LDA run on Zn₂GeSiSb₂As₂ in C2, no. 5 finished: volume of the conventional unit cell = 384.4 Å³, number of atoms in the cell = 16
PBEsol+D3 run on GaAlO₃ in R-3, no. 148 finished: unit cell volume (hexagonal axes, Z = 6) = 273.9 Å³